Formula & Theory & Interface energy [J/m²] \\
\hline
Pt on Ga2AsSb(110) & r2SCAN & -1.34 \\
CdSe(10$\bar{1}$0) covered by Ho & r2SCAN & -3.15 \\
InGaP$_{2}$(001) covered by TiPt$_{8}$ & r2SCAN & 0.07 \\
Hf2Si on O-terminated diamond(001) & r2SCAN & -3.83 \\
ZnO(000$\bar{1}$) covered by HfNi$_{2}$Si$_{2}$ & r2SCAN & -2.63 \\
InGaAs$_{2}$(110) covered by ScRu & r2SCAN & -0.60 \\
GaN(0001) covered by PtIn$_{2}$ & r2SCAN & 1.69 \\
SiGe(110) covered by RhSn & r2SCAN & 0.12 \\
GaN(0001) covered by Zr$_{3}$Au & r2SCAN & -0.26 \\
Si(001) covered by Ni$_{2}$Si, with segregated Pd & r2SCAN & 0.88 \\
PdSi on AlGaAs2(001) & r2SCAN & 0.88 \\
CdSe(0001) covered by NiAs & r2SCAN & 0.743 \\
CdZnTe$_{2}$(110) covered by Sn & r2SCAN & 0.50 \\
PtSi on β-Ga2O3(100) & r2SCAN & 0.60 \\
ZnO(10$\bar{1}$0) covered by LaOs$_{2}$ & r2SCAN & -3.17 \\
InP(001) covered by ReO$_{3}$ & r2SCAN & -0.36 \\
AlN(10$\bar{1}$0) covered by IrSi & r2SCAN & 2.26 \\
GaAs(110) covered by Ru$_{2}$B$_{3}$ & r2SCAN & 1.14 \\
c-BN(110) covered by LaPd$_{5}$ & r2SCAN & 3.28 \\
ZnO(10$\bar{1}$0) covered by LaPb$_{3}$ & r2SCAN & -1.48 \\
GaN(0001) covered by Pt$_{3}$Zn & r2SCAN & 0.70 \\
ZnS(001) covered by Bi & r2SCAN & 0.784 \\
3C-SiC(001) covered by TiRe & r2SCAN & 0.87 \\
AlN(0001) covered by PtBi$_{2}$ & r2SCAN & 2.32 \\